N12 predicts that Ag$_{2}$HgPbTe$_{4}$ (space group I$\bar{4}$2m, tetragonal) has a unit cell volume (16 atoms) of 550.3 Å³.

PBEsol gives Rb$_{2}$CO$_{3}$ (space group P6$_{3}$/mcm, hexagonal) a unit cell volume (12 atoms) of 203.4 Å³.

r²SCAN+rVV10 gives MgGeZn$_{2}$O$_{4}$ (space group Pmm2, orthorhombic) a unit cell volume (Z = 1) of 105.1 Å³.

r²SCAN+rVV10 gives Li$_{2}$AuI$_{3}$ (space group C222, orthorhombic) a unit cell volume (24 atoms) of 785.0 Å³.